First-principles data

Compound & Symmetry & Method & Result \\
\hline
Cu4OSe & P-43m & SevenNet-l3i5 (machine-learned potential) & cell volume (Z = 1) 105.2 Å³ \\
Mn3MoC & P4/mmm, No. 123 & r2SCAN meta-GGA & cell volume 65.55 Å³; number of formula units Z 1 \\
SnCu2O2 & C2/c, No. 15 & PET-MAD-S 1.6 (machine-learned potential) & cell volume (Z = 4) 273.3 Å³ \\
TiHf3C4 & R-3m, No. 166 & r2SCAN meta-GGA & cell volume (hexagonal axes) 286.1 Å³; number of atoms in the cell 24; volume per atom 11.92 Å³ \\
GaIn5P4Sb2 & Cm, No. 8 & GGA-PBEsol & cell volume 653.1 Å³; number of atoms in the cell 24 \\
TaSnS4 & C2/m, No. 12 & r²SCAN+rVV10 & cell volume (12 atoms) 264.2 Å³ \\
Al2CO & P-4m2 & AM05 & cell volume 44.51 Å³; number of formula units Z 1; volume per atom 11.13 Å³ \\
Na2AgRhCl6 & Fm-3m & r2SCAN meta-GGA & cell volume (Z = 4) 967.5 Å³ \\
VMo2WSeO7 & Cm, No. 8 & PBE+D3(BJ) & cell volume (24 atoms) 301.4 Å³ \\
NbTi3C2N2 & Pmm2, No. 25 & r2SCAN meta-GGA & cell volume 84.17 Å³; number of formula units Z 1 \\
IrSrCa2O6 & Fm-3m, No. 225 & MACE-MPA-0 (machine-learned potential) & cell volume 606.7 Å³; number of atoms in the cell 40 \\
GaCsCl3 & P-1, No. 2 & GGA-PBEsol & cell volume (10 atoms) 340.1 Å³ \\
Ga4InCu2 & C2/m, No. 12 & r2SCAN meta-GGA & cell volume (14 atoms) 241.2 Å³ \\
lithium strontium aluminum fluoride (LiSrAlF6) & P-31c, No. 163 & optB88-vdW & cell volume 231.3 Å³; number of atoms in the cell 18; volume per atom 12.85 Å³ \\
HgCdMg2Te4 & P3m1, No. 156 & SevenNet-0+D3(BJ) (machine-learned potential) & cell volume 272.5 Å³; number of atoms in the cell 8 \\
GaIn5As3P3 & Pm, No. 6 & MACE-MPA-0+D3(BJ) (machine-learned potential) & cell volume (Z = 1) 315.1 Å³ \\
VCuNi & Imm2 & PET-OMat-S (machine-learned potential) & cell volume (Z = 2) 70.73 Å³ \\
AlIrRuZr & F-43m, No. 216 & r²SCAN+rVV10 & cell volume 247.0 Å³; number of formula units Z 4 \\
Nb15HgN16 & Fmm2, No. 42 & r2SCAN meta-GGA & cell volume 1389 Å³; number of formula units Z 4 \\
zirconium(IV) sulfide (ZrS2) & P2_1/m, No. 11 & r2SCAN meta-GGA & cell volume 123.3 Å³; number of formula units Z 2 \\
barium zinc diphosphate (BaZnP2O7) & P-1, No. 2 & r²SCAN0 & cell volume 284.9 Å³; number of atoms in the cell 22 \\
NiCsO2 & C2/c, No. 15 & r2SCAN meta-GGA & cell volume 322.9 Å³; number of formula units Z 4; volume per atom 20.18 Å³ \\
RhNbP & Pnma, No. 62 & r2SCAN meta-GGA & cell volume (12 atoms) 170.2 Å³; volume per atom 14.18 Å³ \\
AlAuS2 & R-3m, No. 166 & DFT-LDA & cell volume (hexagonal axes, 12 atoms) 223.6 Å³ \\